Simulation summary

## Zn$_{2}$Ni$_{11}$O$_{13}$ (zinc nickel oxide) (Immm), (011) slab, outermost layer a half-occupied layer of Zn, subsurface O, Ni, O, Ni, O, Ni, O and Zn and, on the other side, outermost layer a half-occupied layer of Zn, subsurface O, Ni, O, Ni, O, Ni, O and Ni
r2SCAN+U results
mean surface energy: 1.28 J/m²
filled surface states above valence top: 0.45 eV
empty surface states below conduction bottom: 0.73 eV
mean tensile surface stress averaged over directions: 2.5 N/m

## CoNi$_{2}$Cu intermetallic (Pmmm)
DFT-r2SCAN results
unscreened plasma energy of free electrons: 6.71 eV
least unscreened plasma energy over polarisations: 6.44 eV
lowest plasmon: 11.37 eV
plasmonic quality −ε1/ε2 at 633 nm: 0.75
sunlight absorbed by an opaque piece: 28 %
daylight through a 10 nm film: 23 %

## BaPt4In6 (I-42m), (001) surface, 5.0 Å film
r2SCAN+SOC results
surface energy: 1.02 J/m2

## GaAl$_{6}$Sb$_{4}$As$_{3}$ (R3m)
SevenNet-0 (machine-learned potential) results
lowest optical phonon at the zone centre (negative if imaginary): 26.96 cm⁻¹

## SrMg2I6 (C2/m)
r2SCAN+rVV10 shifted to the HSE06 gap results
refractive index at 589 nm (at 34° from a): 2.02
refractive index at 589 nm (along b): 2.06
refractive index at 589 nm (at 45° from c): 2.06

## Ca$_{2}$ZnCdP$_{2}$ (calcium zinc cadmium phosphide) (P2/m), superlattice with a 2 + 2 repeat
DFT-PBEsol results
onset of strong absorption (10 per μm): 1.812 eV
reflectance at 589 nm: 46.47 %
refractive index at 589 nm: 4.817
extinction coefficient at 589 nm: 1.469
refractive index at 193 nm: 1.132
extinction coefficient at 193 nm: 1.731

## Co2NiPtAl4 (Pmm2)
DFT (LDA) results
calculated band gap: 0.00 eV

## Tl$_{2}$Mg$_{24}$Te$_{13}$Se$_{13}$(01-12) surface (R3)
DFT-r2SCAN results
remark: may be polar
surface energy: 0.54 J/m2

## TlNiRuCl$_{6}$ (thallium nickel ruthenium chloride) (P312)
r2SCAN+U+rVV10 results
distance to the next valence band of its spin: 0.02 eV

## tetragonal PbTiO$_{3}$ (P4mm), P$_\text{Ti}$, substitution level 1/8
DFT-r2SCAN results
substitution energy: 5.61 eV

## TlAg$_{2}$MoCl$_{8}$ (thallium silver molybdenum chloride) (P-1)
DFT-HSE06 results
sizes of the largest moments within atomic spheres (Mo): 2.07 μB

## Ti2Ni2GaSb (I-42d), at 600 K
DFT-r2SCAN results
frequency below which heat is carried in 100 nm grains (50%): 86 cm-1
frequency below which heat is carried in 100 nm grains (90%): 158 cm-1

## stannite Cu$_{2}$CdSnS$_{4}$ (I-42m), copper 2p core state, reference: copper, in space group 225
DFT-r2SCAN results
binding energy from the valence band top: 932.18 eV
binding energy shift: -0.52 eV
initial state part of the shift: -1.42 eV
screening part of the shift: 0.90 eV

## K$_{2}$NaUI$_{6}$ (potassium sodium uranium iodide) (Fm-3m)
DFT-PBEsol results
density: 4.036 g/cm³
mean distance to the nearest neighbour: 3.297 Å
lattice constant a: 12.19 Å
mean distance from the I site to its 2 nearest neighbours: 3.047 Å

## Ho$_{3}$PON$_{4}$ (I4/mcm)
DFT-HSE06 results
remark: 4f levels left out
calculated least direct gap: 2.98 eV

## BaSrPbCl$_{6}$ (barium strontium lead chloride) (P-31c)
r2SCAN+rVV10 results
formation energy: -2.37 eV/atom